DFT results

| crystal | symmetry | system | method | remark | result |
|---|---|---|---|---|---|
| IrSe₂ | Pnma | - | r²SCAN | - | Ir 5d projected DOS at the Fermi level (states/eV per Ir atom) 0.26; Se 4p projected DOS at the Fermi level (states/eV per Se atom) 0.22 |
| Mo2WVSe5Te3 | Pm | - | LDA | doubtful: it includes the strain energy of another functional's geometry | Mo₃VSe₅Te₃–W₃VSe₅Te₃ mixing energy (Pm endmembers as reference) -2.756 meV atom⁻¹ |
| La₆BiTe₅ | C2/m | - | r2SCAN+rVV10 | - | shear modulus G 26.8 GPa; Young's modulus E 69.8 GPa; Poisson coefficient 0.30; crystallographic density Dx 6.81 g cm⁻³; bulk modulus of elasticity 59.4 GPa; universal elastic anisotropy (AU) 4.5 |
| YIr₂O₆ | P3̄1m | - | r2SCAN+DMFT at 600 K with no U on the anions, paramagnetic | as a metal, which may be false | first plasmon energy from dynamical mean-field theory, for the best-conducting or mean polarisation 1.35 eV |
| W₂SiP | P4mm | - | AM05 | - | average DOS within approximately ±0.2 eV of the Fermi level 0.286 states/eV per atom; mean Fermi speed 6.320 10⁵ m/s |
| La2Pd3Ge5 | Ibam | - | r²SCAN | - | ωp 3.07 eV; root-mean-square Fermi velocity 4.30 ×10⁵ m/s; electrical resistivity times electron MFP 25.0 ×10⁻¹⁶ Ω m²; smallest intraband plasma frequency 2.28 eV; max. plasma freq. 3.62 eV; best-axis ρλ 19.3 ×10⁻¹⁶ Ω m² |
| InAl3P4 | I4/mmm | on the lattice of InAl3As4 | MS1 | - | average DOS within approximately ±0.2 eV of the Fermi level 0.472 states/eV per atom |
| Sc₉Te₂ | Cmc2₁ | - | r²SCAN | - | stiffness coefficient c44 37.4 GPa; stiffness coefficient c55 50.4 GPa; stiffness coefficient c66 54.4 GPa |
| SrLiP | P6̄m2 | - | rMS-RPBEl | - | E_form -0.92 eV/atom |
| FrIn(SO₄)₂ | C2/m | - | r2SCAN + spin-orbit coupling | - | spin-splitting energy ΔE (VB) 0.00 meV; linear-in-k valence-band spin-splitting parameter 0.00 eV Å; CB spin splitting 0.00 meV; linear spin-splitting coefficient of the conduction band 0.00 eV Å |
| La₆UO₁₂ | R3̄ | absolute temperature 300 K | r²SCAN | - | lattice thermal conductivity along the a axis within a single 100 nm grain 2.8 W/m-K; intragrain lattice thermal conductivity along b for a grain size of 100 nm 2.8 W/m-K; lattice thermal conductivity along the c axis within a single 100 nm grain 3.1 W/m-K |
| CaB₂S₄ | Cc | - | HSE | - | calculated band-gap energy 3.55 eV |